First-principles data

Compound; Space group; System; Functional; Remark; Tensile surface stress τ averaged over in-plane directions [N/m]
monoclinic Ti3C2O; C2/m; (10-1) surface plane, terminated by Ti3C2O over Ti3C2O; r2SCAN; -; 3.3
tetragonal BaPd2Sb2; P4/nmm; (101) surface plane, terminated by PdSb over PdSb and 2 Ba; r2SCAN; -; 0.6
monoclinic terbium niobate; -; (11-1) surface plane, terminated by O over Tb; r2SCAN; 4f levels left out; 0.9
tetragonal SrPt2Ge2; P4/nmm; (100) surface plane, terminated by SrPt2Ge2 over SrPt2Ge2; r2SCAN; -; 1.8
trigonal CaZn2P2; P-3m1; (10-12) surface plane, terminated by P over Zn; r2SCAN; -; 0.2
orthorhombic cesium thiocyanate; Pnma; (001) surface plane, terminated by S over Cs; r²SCAN+rVV10; -; 0.0
tetragonal NiPdGe; P4/nmm; (001) surface plane, terminated by Pd over Ge; r2SCAN; -; 1.7
trigonal YbZn2As2; P-3m1; (10-10) surface plane, terminated by a half-occupied layer of Yb over ZnAs; r2SCAN; -; -0.4
hexagonal Sc2In; P6_3/mmc; (10-10) surface plane, terminated by a half-occupied layer of Sc over ScIn; r2SCAN; -; 0.6
tetragonal ordered Ag2Te0.5S2.5; I4/m; (101) surface plane, terminated by a half-occupied layer of S over Ag, S and Ag; r2SCAN; -; 0.2
trigonal Zr6CN; P-31c; (10-10) surface plane, terminated by Zr4C over Zr4N2; r2SCAN; -; 2.3
monoclinic Fe7Sn8; P2/m; (100) surface plane, terminated by a half-occupied layer of Fe over Sn; r2SCAN; -; 0.8
K3SmAs2S8; C2/c; (11-1) surface, ending in K over half a plane of K and 3 S; r²SCAN+rVV10; 4f levels left out; 0.1
orthorhombic LaSn; Cmcm; (110) surface plane, terminated by La over Sn; r2SCAN; -; 0.7
tetragonal Sc3MgRu2; P4/mmm; (101) surface plane, terminated by Ru over Sc; r2SCAN; -; 1.0
CsCl-type LaIn; Pm-3m; (110) surface, ending in LaIn over LaIn; r2SCAN; -; 1.9
cubic LaNiBi; F-43m; (110) surface plane, terminated by LaNiBi over LaNiBi; r2SCAN; -; 1.0
trigonal MgRhTeO6; P-31c; (10-12) surface plane, terminated by 2 O over 2 O and RhTe; r2SCAN; -; 1.3
half-Heusler TiPtSn; -; (110) surface plane, terminated by TiPtSn over TiPtSn; r2SCAN; -; 1.9
cubic MgPd2Cu; Fm-3m; (110) surface plane, terminated by MgPd2Cu over MgPd2Cu; r2SCAN; -; 1.5